Calculated properties

| formula | symmetry | system | method | formation energy with Fermi level at valence band top (charge +1) [eV] | formation energy with Fermi level at valence band top (charge 0) [eV] | formation energy with Fermi level at valence band top (charge -1) [eV] |
|---|---|---|---|---|---|---|
| Tb3CuSnS7 | P63 | Sn on Tb's site, in the growth that favours it most | r2SCAN with HSE06 band edges | 0.35 | 1.07 | 1.85 |